Simulation summary

Calculations on Cs2La2Ti3O10 (Fmm2) with r2SCAN yield a size of the La NMR quadrupolar coupling CQ of 10.1 MHz and a highest zero-field quadrupole resonance frequency of the La nuclei of 2.16 MHz.
Calculations on W2AuSe4 (Fd-3m) with N12 yield a ΔEf of 0.17 eV per atom.